* m-hafnium dioxide, Al_Hf-Sr_Hf associate: DFT-HSE06 metastable ε(2−/3−) − E_v 1.97 eV, metastable E_c − ε(2−/3−) 3.72 eV